| Crystal | Space group | Functional | Remark | Result |
|---|---|---|---|---|
| BaLaRh2Si2 | Pmma | r²SCAN+rVV10 | - | unit cell volume (12 atoms) 266.3 Å³ |
| ScZn2Te3H | #187 | optB88-vdW | - | unit cell volume (Z = 1) 150.0 Å³ |
| La5Sn3 | #193 | PET-OMAD-S (machine-learned potential) | doubtful: it relaxed to a cell whose proportions differ from the given one's by over 8% | unit cell volume (16 atoms) 515.7 Å³ |
| Cs2HgSn3Se8 | #19 | HSEsol | - | unit cell volume (Z = 4) 1886 Å³ |